formula & space group & theory & remark & result \\
\hline
MgZn$_3$Ga$_2$P$_2$N$_8$ & P1 & r²SCAN+D3(BJ)-ATM & - & unit cell volume 170.0 Å³; number of formula units Z 1; volume per atom 10.62 Å³ \\
NbW$_2$Al$_6$ & C222 & r²SCAN & - & unit cell volume 281.7 Å³; number of atoms in the cell 18; volume per atom 15.65 Å³ \\
Na$_2$K$_2$ZnBi$_2$ & R$\bar{3}$m & HSE & - & unit cell volume (hexagonal axes) 859.1 Å³; number of formula units Z 3; volume per atom 40.91 Å³ \\
Zr$_2$P & P$\bar{6}$2m & GGA-PBEsol & - & unit-cell volume (Z = 3) 162.7 Å³; volume per atom 18.08 Å³ \\
Ga$_2$AlP$_3$ & F222 & GGA-PBEsol & - & unit cell volume 384.0 Å³; number of formula units Z 4 \\
NbMoPt$_4$ & Pmmm & r²SCAN & - & cell volume V (Z = 1) 92.93 Å³ \\
Nb2W & I4/mmm & r²SCAN & - & unit cell volume (Z = 2) 103.2 Å³ \\
Ga$_2$BP$_3$ & P3m1 & GGA-PBEsol & - & cell volume V (Z = 1) 102.9 Å³; volume per atom 17.15 Å³ \\
HgBeS$_2$ & P6$_3$mc & WC & - & conventional cell volume 154.7 Å³; number of atoms in the cell 8 \\
Ca$_3$SeTe$_2$ & P$\bar{3}$m1 & MACE-MPA-0 (machine-learned potential) & - & unit cell volume (Z = 1) 183.7 Å³; volume per atom 30.62 Å³ \\
Co$_4$N (tetracobalt nitride) & Pm$\bar{3}$m & r²SCAN & - & unit cell volume 50.83 Å³; number of atoms in the cell 5 \\
Ag$_2$PdAl & F$\bar{4}$3m & r²SCAN & - & unit cell volume (Z = 4) 253.3 Å³ \\
Pd$_5$Sn & C2/m & r²SCAN & - & unit-cell volume 187.2 Å³; number of formula units Z 2 \\
Ca2Pt9Ga8 & R-3m & r²SCAN & - & unit cell volume (hexagonal axes, 57 atoms) 962.2 Å³ \\
CoPd$_3$Sn$_4$ & P$\bar{3}$m1 & r²SCAN+rVV10 & - & unit cell volume 151.9 Å³; number of formula units Z 1 \\
Sr$_9$Mg$_4$AgBi$_9$ & Pmc2$_1$ & r²SCAN+rVV10 & - & unit cell volume 1554 Å³; number of formula units Z 2 \\
millerite (NiS) & R3m & PET-OMat-S (machine-learned potential) & - & conventional cell volume (hexagonal axes) 247.8 Å³; number of atoms in the cell 18 \\
LaIn$_2$Ge$_2$ & P$\bar{3}$m1 & r²SCAN+SOC & - & cell volume V (Z = 1) 130.6 Å³; volume per atom 26.12 Å³ \\
Zr$_2$CuGa$_8$ & P4/mmm & r²SCAN & - & cell volume V 184.9 Å³; number of formula units Z 1 \\
LaPtNiSn & R3m & HISS+SOC & - & cell volume (hexagonal axes) 255.8 Å³; number of atoms in the cell 12 \\
CuAl2-type AgIn$_2$ & - & TM & - & volume of the conventional unit cell (Z = 4) 259.6 Å³ \\
La2Mn3Sn5 & Ibam & r²SCAN & - & cell volume 972.0 Å³; number of atoms in the cell 40; volume per atom 24.30 Å³ \\
CoPd & Pm$\bar{3}$m & mBEEF & doubtful: the run may have ended in a false, metastable or unconverged electronic or spin state & unit cell volume 26.21 Å³; number of formula units Z 1; volume per atom 13.11 Å³ \\
Y$_5$Zn & P4/mmm & SevenNet-0 (machine-learned potential) & - & volume of the unit cell (6 atoms) 176.8 Å³; volume per atom 29.47 Å³ \\